Compound  Symmetry  System  Functional  Result
Ge8Se7S  P-1  Ge 3d core level, reference: germanium, in space group 227  r²SCAN  E_B referred to the valence-band maximum (VBM) 29.81 eV; core-electron binding energy shift (ΔCEBE) 0.45 eV; initial-state contribution to the core-level shift 0.07 eV; core-level shift due to final-state effects 0.38 eV
GeSe2O6  P21/c, monoclinic  Ge 3d5/2 level  HSE  E_B referred to the valence-band maximum (VBM) 28.48 eV
chalcopyrite Ga2AsP  -  Ga 2p3/2 level  HSE  E_B referred to the valence-band maximum (VBM) 1113.59 eV
wurtzstannite ZnCu2SiSe4  -  Zn 2p3/2 level  HSE  E_B referred to the valence-band maximum (VBM) 1019.08 eV
TiZrPb2O6  I4mm, tetragonal  Ti 2p level, reference: titanium, in space group 194  r²SCAN  E_B referred to the valence-band maximum (VBM) 455.63 eV; core-electron binding energy shift (ΔCEBE) 1.83 eV; initial-state contribution to the core-level shift 0.10 eV; core-level shift due to final-state effects 1.73 eV
SnNaCsO3  Cmcm, orthorhombic  Sn 3d5/2 level  HSE  E_B referred to the valence-band maximum (VBM) 481.37 eV
MgB2C2  Cmce, orthorhombic  Mg 2p level, reference: magnesium, in space group 194  r²SCAN  E_B referred to the valence-band maximum (VBM) 50.15 eV; core-electron binding energy shift (ΔCEBE) 0.65 eV; initial-state contribution to the core-level shift -0.54 eV; core-level shift due to final-state effects 1.19 eV
GaIn3O6  Ia-3, cubic  O 1s level, reference: IrO2, in space group 136  r²SCAN  E_B referred to the valence-band maximum (VBM) 528.02 eV; core-electron binding energy shift (ΔCEBE) -1.98 eV; initial-state contribution to the core-level shift -3.35 eV; core-level shift due to final-state effects 1.37 eV
InAlN2  Pmc21  Al 2p core level, reference: aluminium, in space group 225  r²SCAN  E_B referred to the valence-band maximum (VBM) 71.63 eV; core-electron binding energy shift (ΔCEBE) -1.07 eV; initial-state contribution to the core-level shift -2.70 eV; core-level shift due to final-state effects 1.63 eV
double perovskite NbYBa2O6  -  Ba 3d level, reference: barium, in space group 229  r²SCAN  E_B referred to the valence-band maximum (VBM) 778.38 eV; core-electron binding energy shift (ΔCEBE) -2.12 eV; initial-state contribution to the core-level shift -3.94 eV; core-level shift due to final-state effects 1.82 eV
half-Heusler NbRuSb  F-43m  Sb 3d core level, reference: antimony, in space group 166  r²SCAN  E_B referred to the valence-band maximum (VBM) 527.62 eV; core-electron binding energy shift (ΔCEBE) -0.58 eV; initial-state contribution to the core-level shift -0.97 eV; core-level shift due to final-state effects 0.39 eV
Gd3GaO6  Cmc21  Ga 2p core level, reference: gallium, in space group 64  r²SCAN  E_B referred to the valence-band maximum (VBM) 1115.15 eV; core-electron binding energy shift (ΔCEBE) -1.25 eV; initial-state contribution to the core-level shift -3.17 eV; core-level shift due to final-state effects 1.92 eV